Simulation summary

We ran r2SCAN on HfZr3Pt2 (space group P4mm, tetragonal) and found that its Hf 5d contribution to N(E_F) in states per eV per Hf atom is 0.43, its Zr 4d contribution to N(E_F) in states per eV per Zr atom is 0.48 and its Pt 5d contribution to N(E_F) in states per eV per Pt atom is 0.20.
We ran r²SCAN+rVV10 on RbCuPuTeSe2 (space group P21/m, monoclinic) and found that its Cu 3d contribution to N(E_F) in states per eV per Cu atom is 0.15, its Pu 6d contribution to N(E_F) in states per eV per Pu atom is 0.054, its Pu 5f contribution to N(E_F) in states per eV per Pu atom is 2.09, its Te 5s contribution to N(E_F) in states per eV per Te atom is 0.003, its Te 5p contribution to N(E_F) in states per eV per Te atom is 0.26 and its Se 4p contribution to N(E_F) in states per eV per Se atom is 0.037.
When Y2Zn3Ge4 (space group Cmce, orthorhombic) is calculated with r2SCAN, the Y 4d contribution to N(E_F) in states per eV per Y atom is 0.37, the Zn 3d contribution to N(E_F) in states per eV per Zn atom is 0.018, the Ge 4s contribution to N(E_F) in states per eV per Ge atom is 0.038 and the Ge 4p contribution to N(E_F) in states per eV per Ge atom is 0.40.
We ran r2SCAN on ZrTi4N (space group C2/c, monoclinic) and found that its Zr 4d contribution to N(E_F) in states per eV per Zr atom is 0.54, its Ti 3d contribution to N(E_F) in states per eV per Ti atom is 0.69 and its N 2p contribution to N(E_F) in states per eV per N atom is 0.051.
When cubic Laves phase UMn2 is calculated with r2SCAN, the U 6d contribution to N(E_F) in states per eV per U atom is 0.24, the U 5f contribution to N(E_F) in states per eV per U atom is 1.50 and the Mn 3d contribution to N(E_F) in states per eV per Mn atom is 0.47.
When Nb3GeC2 (space group P63/mmc, hexagonal) is calculated with r2SCAN, the Nb 4d contribution to N(E_F) in states per eV per Nb atom is 0.69, the Ge 4s contribution to N(E_F) in states per eV per Ge atom is 0.075, the Ge 4p contribution to N(E_F) in states per eV per Ge atom is 0.26 and the C 2p contribution to N(E_F) in states per eV per C atom is 0.13.
When FePd3As2 (space group C2/m, monoclinic) is calculated with r2SCAN, the Fe 3d contribution to N(E_F) in states per eV per Fe atom is 0.50, the Pd 4d contribution to N(E_F) in states per eV per Pd atom is 0.21, the As 4s contribution to N(E_F) in states per eV per As atom is 0.038 and the As 4p contribution to N(E_F) in states per eV per As atom is 0.18.
We ran r2SCAN on fcc Tl and found that its Tl 6s contribution to N(E_F) in states per eV per Tl atom is 0.11 and its Tl 6p contribution to N(E_F) in states per eV per Tl atom is 0.47.
We ran r2SCAN on RhCu6Zn (space group P-6m2, hexagonal) and found that its Rh 4d contribution to N(E_F) in states per eV per Rh atom is 0.96, its Cu 3d contribution to N(E_F) in states per eV per Cu atom is 0.14 and its Zn 3d contribution to N(E_F) in states per eV per Zn atom is 0.005.
We ran r2SCAN on Mg2AgAu3 (space group C2/m, monoclinic) and found that its Ag 4d contribution to N(E_F) in states per eV per Ag atom is 0.030 and its Au 5d contribution to N(E_F) in states per eV per Au atom is 0.049.
When ZrRhSn (space group P-62c, hexagonal) is calculated with r2SCAN, the Zr 4d contribution to N(E_F) in states per eV per Zr atom is 0.59, the Rh 4d contribution to N(E_F) in states per eV per Rh atom is 0.29, the Sn 5s contribution to N(E_F) in states per eV per Sn atom is 0.021 and the Sn 5p contribution to N(E_F) in states per eV per Sn atom is 0.17.
We ran r2SCAN on Sc3ZrSn2N2 (space group P3m1, trigonal) and found that its Sc 3d contribution to N(E_F) in states per eV per Sc atom is 0.46, its Zr 4d contribution to N(E_F) in states per eV per Zr atom is 0.83, its Sn 5s contribution to N(E_F) in states per eV per Sn atom is 0.023, its Sn 5p contribution to N(E_F) in states per eV per Sn atom is 0.21 and its N 2p contribution to N(E_F) in states per eV per N atom is 0.050.
We ran r2SCAN on Y11Ni4In9 (space group Cmmm, orthorhombic) and found that its Y 4d contribution to N(E_F) in states per eV per Y atom is 0.68, its Ni 3d contribution to N(E_F) in states per eV per Ni atom is 0.26, its In 5s contribution to N(E_F) in states per eV per In atom is 0.032 and its In 5p contribution to N(E_F) in states per eV per In atom is 0.27.
We ran r2SCAN on Ca2MgPt3 (space group R-3m, rhombohedral) and found that its Ca 3d contribution to N(E_F) in states per eV per Ca atom is 0.23 and its Pt 5d contribution to N(E_F) in states per eV per Pt atom is 0.18.
When FeSe2 (space group Cmce, orthorhombic) is calculated with r²SCAN+rVV10, the Fe 3d contribution to N(E_F) in states per eV per Fe atom is 1.04 and the Se 4p contribution to N(E_F) in states per eV per Se atom is 0.37.
We ran r²SCAN+rVV10 on Ba3Ge2Bi2 (space group Immm, orthorhombic) and found that its Ba 5d contribution to N(E_F) in states per eV per Ba atom is 0.34, its Ge 4s contribution to N(E_F) in states per eV per Ge atom is 0.027, its Ge 4p contribution to N(E_F) in states per eV per Ge atom is 0.66, its Bi 6s contribution to N(E_F) in states per eV per Bi atom is 0.022 and its Bi 6p contribution to N(E_F) in states per eV per Bi atom is 0.19.
When La2RuIn8 (space group P4/mmm, tetragonal) is calculated with r2SCAN, the La 5d contribution to N(E_F) in states per eV per La atom is 0.45, the La 4f contribution to N(E_F) in states per eV per La atom is 0.11, the Ru 4d contribution to N(E_F) in states per eV per Ru atom is 0.69, the In 5s contribution to N(E_F) in states per eV per In atom is 0.057 and the In 5p contribution to N(E_F) in states per eV per In atom is 0.23.
When BaLaAg2 (space group P21/m, monoclinic) is calculated with r2SCAN, the Ba 5d contribution to N(E_F) in states per eV per Ba atom is 1.02, the La 5d contribution to N(E_F) in states per eV per La atom is 1.58, the La 4f contribution to N(E_F) in states per eV per La atom is 0.14 and the Ag 4d contribution to N(E_F) in states per eV per Ag atom is 0.037.
When Mg3PdAu4 (space group P4/mmm) is calculated with r2SCAN, the Pd 4d contribution to N(E_F) in states per eV per Pd atom is 0.27 and the Au 5d contribution to N(E_F) in states per eV per Au atom is 0.059.
When SrY4Mg5 (space group P4/mmm, tetragonal) is calculated with r2SCAN, the Sr 4d contribution to N(E_F) in states per eV per Sr atom is 0.93 and the Y 4d contribution to N(E_F) in states per eV per Y atom is 1.28.
We ran r2SCAN on Sc2AsP (space group P63/mmc) and found that its Sc 3d contribution to N(E_F) in states per eV per Sc atom is 0.17, its As 4s contribution to N(E_F) in states per eV per As atom is 0.00, its As 4p contribution to N(E_F) in states per eV per As atom is 0.089 and its P 3p contribution to N(E_F) in states per eV per P atom is 0.050.
When CaYPdAg (space group F-43m) is calculated with r2SCAN, the Ca 3d contribution to N(E_F) in states per eV per Ca atom is 0.41, the Y 4d contribution to N(E_F) in states per eV per Y atom is 1.07, the Pd 4d contribution to N(E_F) in states per eV per Pd atom is 0.15 and the Ag 4d contribution to N(E_F) in states per eV per Ag atom is 0.048.
We ran r2SCAN on CaY2Rh2 (space group P4/mbm, tetragonal) and found that its Ca 3d contribution to N(E_F) in states per eV per Ca atom is 0.28, its Y 4d contribution to N(E_F) in states per eV per Y atom is 0.56 and its Rh 4d contribution to N(E_F) in states per eV per Rh atom is 0.38.
When Ca2LaNi4In2 (space group C2/m, monoclinic) is calculated with r2SCAN, the Ca 3d contribution to N(E_F) in states per eV per Ca atom is 0.27, the La 5d contribution to N(E_F) in states per eV per La atom is 0.64, the La 4f contribution to N(E_F) in states per eV per La atom is 0.067, the Ni 3d contribution to N(E_F) in states per eV per Ni atom is 0.56, the In 5s contribution to N(E_F) in states per eV per In atom is 0.041 and the In 5p contribution to N(E_F) in states per eV per In atom is 0.60.
When Zr2SiAsS2 (space group P-4m2, tetragonal) is calculated with r2SCAN, the Zr 4d contribution to N(E_F) in states per eV per Zr atom is 0.59, the Si 3p contribution to N(E_F) in states per eV per Si atom is 0.14, the As 4s contribution to N(E_F) in states per eV per As atom is 0.054, the As 4p contribution to N(E_F) in states per eV per As atom is 0.089 and the S 3p contribution to N(E_F) in states per eV per S atom is 0.083.
We ran r²SCAN+rVV10 on AgPbBr4 (space group P21/c, monoclinic) and found that its Ag 4d contribution to N(E_F) in states per eV per Ag atom is 0.92, its Pb 6s contribution to N(E_F) in states per eV per Pb atom is 0.24, its Pb 6p contribution to N(E_F) in states per eV per Pb atom is 0.067 and its Br 4p contribution to N(E_F) in states per eV per Br atom is 0.76.
We ran r2SCAN on NbV2Mo6 (space group P-1, triclinic) and found that its Nb 4d contribution to N(E_F) in states per eV per Nb atom is 0.36, its V 3d contribution to N(E_F) in states per eV per V atom is 0.66 and its Mo 4d contribution to N(E_F) in states per eV per Mo atom is 0.38.
When Pd14SnTe (space group P4/mmm) is calculated with r2SCAN, the Pd 4d contribution to N(E_F) in states per eV per Pd atom is 0.75, the Sn 5s contribution to N(E_F) in states per eV per Sn atom is 0.097, the Sn 5p contribution to N(E_F) in states per eV per Sn atom is 0.23, the Te 5s contribution to N(E_F) in states per eV per Te atom is 0.10 and the Te 5p contribution to N(E_F) in states per eV per Te atom is 0.40.
When TbMg2 (space group P63/mmc) is calculated with r2SCAN, the Tb 5d contribution to N(E_F) in states per eV per Tb atom is 1.82.
We ran r2SCAN on Sc2MgPt4Al (space group P4/mmm, tetragonal) and found that its Sc 3d contribution to N(E_F) in states per eV per Sc atom is 0.47, its Pt 5d contribution to N(E_F) in states per eV per Pt atom is 0.19 and its Al 3p contribution to N(E_F) in states per eV per Al atom is 0.34.
When La2CuZnAs2O2 (space group P-4m2, tetragonal) is calculated with r2SCAN, the O 2p contribution to N(E_F) in states per eV per O atom is 0.038.
When V2Co9Ni (space group P4/mmm, tetragonal) is calculated with r2SCAN, the V 3d contribution to N(E_F) in states per eV per V atom is 0.51, the Co 3d contribution to N(E_F) in states per eV per Co atom is 0.96 and the Ni 3d contribution to N(E_F) in states per eV per Ni atom is 0.80.